Simulation summary

Crystal  Symmetry  Functional  Result
CuSbTe2  R-3m  SevenNet-0 (machine-learned potential)  cell volume V (hexagonal axes, Z = 3) 311.5 Å³
ZrCu  Pm-3m  DFT-PBE  cell volume V 34.98 Å³; number of atoms in the cell 2; volume per atom 17.49 Å³
face-centered cubic Ti  -  DFT-r2SCAN  cell volume V (4 atoms) 69.42 Å³
Na6STeCl2  C2  DFT-PBE  cell volume V 580.2 Å³; number of formula units Z 2